First-principles data

formula; symmetry; functional; result
Pd₃Sn; Pmmn; r2SCAN; "avg. Bader charge (Pd) -0.28 e; avg. Bader charge (Sn) 0.83 e"
C₈H₂₃AgN₂O₅; P-1; r2SCAN+rVV10; "avg. Bader charge (Ag) 0.53 e; avg. Bader charge (C) 0.30 e; avg. Bader charge (O) -1.27 e; avg. Bader charge (N) -1.13 e; avg. Bader charge (H) 0.25 e"